DFT results

According to r2SCAN meta-GGA, Mg2Rh3Bi (P-3m1) has a density of 9.80 g/cm^3, an E_hull (compound itself excluded from the hull) of 25 meV/atom, a cohesive energy (E_coh) of 4.10 eV atom⁻¹ and a N(EF) of 0.39 per eV per atom. At the r2SCAN meta-GGA level, FeRh5Al6 (No. 71) shows a density of 7.85 g/cm^3, an E_hull (compound itself excluded from the hull) of 2 meV/atom, a cohesive energy (E_coh) of 5.46 eV atom⁻¹ and a N(EF) of 0.18 per eV per atom. According to r²SCAN+rVV10, AsTe (Cmcm) has a density of 6.340 g/cm^3, a mean nearest-neighbour distance of 2.712 Å, a unit-cell parameter a of 3.004 Å, a unit-cell edge length b of 11.88 Å, a c-axis lattice parameter of 5.949 Å and a mean bond length between the As site and its 3 nearest neighbours of 2.887 Å. At the r2SCAN meta-GGA level, Y2CoCuC (No. 123) shows a density of 5.947 g/cm^3, a mean nearest-neighbour distance of 2.312 Å, a unit-cell parameter a of 4.939 Å, a c-axis lattice parameter of 3.575 Å and a mean bond length between the Cu site and its 8 nearest neighbours of 3.048 Å. According to r2SCAN meta-GGA, Sc4Hf3Ge2N10 (No. 164) has a density of 7.49 g/cm^3, an E_hull (compound itself excluded from the hull) of 46 meV/atom, a cohesive energy (E_coh) of 6.38 eV atom⁻¹ and a N(EF) of 0.13 per eV per atom. According to r2SCAN meta-GGA, non-crystalline Zr-Ta-Si (34 at.% Ta and 6 at.% Si, balance Zr) (remark: a learned potential made the glass) has a density of 9.299 g/cm^3, a mean coordination of 12.313, a mean bond length of 3.112 Å and a ΔE_form of 0.056 eV atom⁻¹. According to r²SCAN+rVV10, BaBi2Ru8O24 (No. 11) has a density of 6.20 g/cm^3 and a cohesive energy (E_coh) of 4.95 eV atom⁻¹. According to r2SCAN meta-GGA, CuGa3O5 (No. 11) has a density of 6.15 g/cm^3, an E_hull (compound itself excluded from the hull) of 31 meV/atom and a cohesive energy (E_coh) of 4.76 eV atom⁻¹. At the r2SCAN meta-GGA level, Na2Mn2GaTe5 (No. 5) shows a density of 4.45 g/cm^3, an E_hull (compound itself excluded from the hull) of 80 meV/atom, a cohesive energy (E_coh) of 2.92 eV atom⁻¹ and a N(EF) of 0.10 per eV per atom. At the r2SCAN meta-GGA level, LaMgGeSi (I41/amd) shows a density of 4.96 g/cm^3, an E_hull (compound itself excluded from the hull) of -24 meV/atom, a cohesive energy (E_coh) of 4.24 eV atom⁻¹ and a N(EF) of 0.21 per eV per atom. According to r²SCAN+rVV10, aluminum hafnium zirconium oxide glass (Al0.39Hf0.37Zr0.24O1.805) (remark: a learned potential made the glass) has a density of 6.43 g/cm^3. At the r2SCAN meta-GGA level, non-crystalline Zr-Y (49 at.% Y, balance Zr) (remark: a learned potential made the glass; some cells are partly ordered) shows a density of 5.36 g/cm^3. At the r²SCAN+U level, La4MgMo2O12 (No. 2) shows a density of 6.17 g/cm^3 and an E_hull (compound itself excluded from the hull) of 47 meV/atom. According to r2SCAN meta-GGA, C15 CaNi2 (Fd-3m) has a density of 5.83 g/cm^3, an E_hull (compound itself excluded from the hull) of -4 meV/atom, a cohesive energy (E_coh) of 3.91 eV atom⁻¹ and a N(EF) of 0.73 per eV per atom. According to r²SCAN+rVV10, Ge-Te-S glass (37 at.% Te and 15 at.% S, balance Ge) (remark: a learned potential made the glass) has a density of 5.09 g/cm^3. At the r²SCAN+rVV10 level, amorphous Si60Ca30Al10 oxide (remark: a learned potential made the glass) shows a density of 2.654 g/cm^3, an elastic modulus of 68.289 GPa, an average coordination number of the cations of 4.632, a mean bond length of 1.940 Å and a ΔE_form of -3.129 eV atom⁻¹.